At the r²SCAN, with independent particles level, MgZn2 (I41/amd) shows an optical constant k of the film at 248 nm of 2.42 and a film RI at 248 nm of 0.31.